{"formula": "orthorhombic GeAsSe", "sg": "Pnna", "case": "electrons as charge carriers", "xc": "HSE06 + SOC", "thermopower at 900 K for a doping level of 1e+18 cm⁻³ [μV K⁻¹]": -696, "thermopower at 900 K for a doping level of 1e+19 cm⁻³ [μV K⁻¹]": -498, "thermopower at 900 K for a doping level of 1e+20 cm⁻³ [μV K⁻¹]": -302, "thermopower at 900 K for a doping level of 1e+21 cm⁻³ [μV K⁻¹]": -116}
{"formula": "Ni3Sn", "sg": "P63/mmc", "xc": "DFT-r2SCAN", "free-carrier plasma frequency [eV]": 4.1, "r.m.s. band velocity at the Fermi level [×10⁶ m/s]": 0.39, "sum of the spin-up and spin-down DOS at the Fermi energy [per eV per atom]": 0.53, "electron–phonon mass-enhancement parameter λ": 0.16, "transport e-ph coupling strength (λ_tr)": 0.17, "energy below which phonons contribute 50% of the transport coupling constant λ_tr [meV]": 18}
{"formula": "CaP2O6", "sg": "C2/c", "xc": "DFT-r2SCAN", "energy above the ground-state hull [meV/atom]": 15, "cohesive energy per atom [eV atom⁻¹]": 5.58, "calculated density [g/cc]": 2.71, "measured": "CaP2O6 (phase not stated): density 2.82 g/cm³ (298 K)"}
{"formula": "rhombohedral Fe3GaAl", "sg": "R-3m", "xc": "DFT-r2SCAN", "plasma energy [eV]": 3.87, "square root of the mean-square Fermi velocity [×10⁵ m/s]": 4.06, "ρ·λ [×10⁻¹⁶ Ω m²]": 16.0, "min. plasma freq. [eV]": 3.33, "largest principal plasma frequency [eV]": 4.78, "ρλ along the most favorable axis [×10⁻¹⁶ Ω m²]": 11.2}
{"formula": "monoclinic Cd(OH)2", "sg": "Cm", "xc": "r2SCAN shifted to the HSE06 gap", "index of refraction for 589 nm light polarized perpendicular to the bc-plane": 1.76, "RI at 589 nm (along b)": 1.77, "n_c(589 nm)": 1.78, "measured": "Cd(OH)2 (P-3m1): refractive index 1.802 (at 589 nm, in the basal plane), refractive index 1.7 (at 589 nm, along c)"}
{"formula": "hexagonal K3As(10-10) covered by cubic Ca(111)", "xc": "r2SCAN+rVV10", "minimum interfacial distance [Å]": 2.83, "interface dipole [eV]": 1.34}
{"formula": "cubic VW2Mo", "sg": "F-43m", "xc": "DFT-r2SCAN", "average V Bader charge [e]": 0.85, "average W Bader charge [e]": -0.38, "average Mo Bader charge [e]": -0.09}
{"formula": "orthorhombic MoNCl", "sg": "Pmmn", "case": "start: r²SCAN", "xc": "G₀W₀@r2SCAN", "inelastic lifetime τ of 2 eV electrons in the G0W0 approximation [fs]": 3.6, "λ_IMFP of electrons at an energy of 2 eV (G0W0) [nm]": 0.9, "G0W0 quasiparticle lifetime of holes 2 eV below the Fermi level [fs]": 7.2, "hot-hole inelastic mean free path λ_h at 2 eV from one-shot GW [nm]": 1.2, "λ_IMFP of electrons at an energy of 5 eV (G0W0) [nm]": 0.6}
{"formula": "orthorhombic Ca4PdAg3", "sg": "Pmm2", "xc": "DFT-r2SCAN", "ratio of absorption cross-section to particle volume for a small sphere suspended in water at wavelengths of 400 to 700 nm [μm²/μm³]": 39, "ratio of absorption cross-section to particle volume for a small sphere suspended in water at wavelengths of 700 to 1350 nm [μm²/μm³]": 6.4}
{"formula": "monoclinic ordered ZnTe0.375Se0.625", "sg": "Cm", "xc": "DFT-HSE06", "calculated direct band gap [eV]": 1.832}
{"formula": "tetragonal CaNi2SiP", "sg": "I4mm", "xc": "DFT-r2SCAN", "maximum ρλ over the transport axes [×10⁻¹⁶ Ω m²]": 12.5}
{"formula": "tetragonal Ti4PdAl", "sg": "P4/mmm", "xc": "DFT-r2SCAN", "average Pd Bader charge [e]": -1.52, "average Al Bader charge [e]": -1.00}
{"formula": "Nb8Cu3NiAl12", "sg": "R-3m", "xc": "PET-OMat-S (machine-learned potential)", "incompressibility [GPa]": 143}
{"formula": "orthorhombic Y2Co2NiB6", "sg": "Cmmm", "xc": "DFT-r2SCAN", "Re ε_r at 633 nm wavelength": -3.5, "imaginary part of the dielectric function at 633 nm": 21}
{"formula": "rhombohedral BaIrInSn", "sg": "R3m", "case": "Sn-119 Mossbauer data", "xc": "DFT-r2SCAN", "Sn isomer shift relative to CaSnO3 or SnO2 [mm/s]": 1.84, "quadrupole splitting (QS) at the Sn site [mm/s]": -1.27, "V_zz(Sn) [×10²¹ V/m²]": 15.3, "η of the EFG at Sn": 0.00}
{"formula": "monoclinic Ca3DySb3", "sg": "Cc", "xc": "DFT-HSE06", "remark": "4f levels left out", "calculated E_g^dir [eV]": 1.24, "calculated E_g^SOC [eV]": 0.76, "calculated smallest direct gap including spin–orbit coupling (SOC) [eV]": 1.04}
{"formula": "monoclinic Yb2CuWO6", "sg": "C2/m", "xc": "r2SCAN+U", "magnetization M [μ_B/atom]": 0.10}
{"formula": "tetragonal Sc2Mg2Ag2CdTl", "sg": "P-4m2", "xc": "DFT-r2SCAN", "scandium 3d density of states at the Fermi energy per eV per scandium atom": 0.67, "silver 4d density of states at the Fermi energy per eV per silver atom": 0.035, "cadmium 4d density of states at the Fermi energy per eV per cadmium atom": 0.008, "thallium 6s density of states at the Fermi energy per eV per thallium atom": 0.012, "thallium 6p density of states at the Fermi energy per eV per thallium atom": 0.29}
{"formula": "orthorhombic RbOsCl2F6", "sg": "Pmmn", "xc": "r2SCAN+rVV10", "energy above the ground-state hull [meV/atom]": 84, "cohesive energy per atom [eV atom⁻¹]": 3.64, "calculated density [g/cc]": 3.91, "E_form (SOC) [eV atom⁻¹]": -1.908}
{"formula": "Pmn21 AgCd2GaS4(010) on P-3m1 SrMg2As2(10-11)", "xc": "r2SCAN+rVV10", "work of separation [J/m²]": 0.70, "minimum interfacial distance [Å]": 2.53, "interface dipole [eV]": 1.69}
{"formula": "monoclinic PdInSn2", "sg": "P21/m", "xc": "DFT-r2SCAN", "maximum ρλ over the transport axes [×10⁻¹⁶ Ω m²]": 13.9}
{"formula": "monoclinic Ge2SnF8", "sg": "C2/m", "case": "two-dimensional (2D) nanosheet, 3L", "xc": "rVV10", "cleavage energy [J/m²]": 0.30}
{"formula": "monoclinic TlLaSiSe4", "sg": "P21/m", "xc": "r2SCAN+rVV10", "d_NN(Si–Se) [Å]": 2.24, "d_NN(La–Se) [Å]": 3.01, "d_NN(Tl–Se) [Å]": 3.34}
{"formula": "tetragonal SrPdBN", "sg": "P4/nmm", "xc": "DFT-r2SCAN", "incompressibility [GPa]": 110}